DFT results

Ce4PuO10 [I4/mmm] by DFT (r2SCAN) → cohesive energy (E_coh) 6.86 eV per atom, density 8.01 g/cc
TlMnPaO₆ [P312, trigonal] by DFT (r2SCAN) → cohesive energy (E_coh) 5.47 eV per atom, density 8.52 g/cc, ΔH_f (incl. SOC) -2.283 eV per atom
La4GaAl3 [Pmm2] by DFT (r2SCAN) → cohesive energy (E_coh) 4.15 eV per atom, density 4.99 g/cc
BaSr₂Mg₂ [Cmcm, orthorhombic] by DFT (r2SCAN) → cohesive energy (E_coh) 1.82 eV per atom, density 2.80 g/cc
BaY₂O₂ [I4/mmm, tetragonal] by r²SCAN+rVV10 → cohesive energy (E_coh) 5.85 eV per atom, density 4.01 g/cc
BaSr₆Ca [C2/m, monoclinic] by DFT (r2SCAN) → cohesive energy (E_coh) 1.84 eV per atom, density 2.61 g/cc
Tl4Te2Se5 [Cm] by r²SCAN+rVV10 → cohesive energy (E_coh) 2.77 eV per atom, density 7.06 g/cc, ΔH_f (incl. SOC) -0.182 eV per atom
Cr₄USe₈ [R-3m, rhombohedral] by DFT (r2SCAN) → cohesive energy (E_coh) 4.02 eV per atom, density 5.92 g/cc, ΔH_f (incl. SOC) -0.971 eV per atom
Sr₂Ca₅ [C2/c, monoclinic] by DFT (r2SCAN) → cohesive energy (E_coh) 1.99 eV per atom, density 1.89 g/cc
V₅Al₃ [I4/mmm, tetragonal] by DFT (r2SCAN) → cohesive energy (E_coh) 4.48 eV per atom, density 4.94 g/cc
Ba₆Sr [R-3m, rhombohedral] by DFT (r2SCAN) → cohesive energy (E_coh) 2.02 eV per atom, density 3.35 g/cc
CuPuSnS₃ [P2₁/m, monoclinic] by DFT (r2SCAN) → cohesive energy (E_coh) 4.30 eV per atom, density 6.28 g/cc, ΔH_f (incl. SOC) -1.077 eV per atom
KLiNpTe₃ [P2₁/m, monoclinic] by r²SCAN+rVV10 → cohesive energy (E_coh) 3.68 eV per atom, density 5.40 g/cc, ΔH_f (incl. SOC) -1.179 eV per atom
Sr₃Ca₂Au₂ [C2/m, monoclinic] by DFT (r2SCAN) → cohesive energy (E_coh) 2.85 eV per atom, density 4.83 g/cc, ΔH_f (incl. SOC) -0.517 eV per atom
Cs₆ScS₄ [P6₃mc, hexagonal] by r²SCAN+rVV10 → cohesive energy (E_coh) 3.40 eV per atom, density 3.74 g/cc
La₄GeS₂ [Cmcm, orthorhombic] by r²SCAN+rVV10 → cohesive energy (E_coh) 5.56 eV per atom, density 5.74 g/cc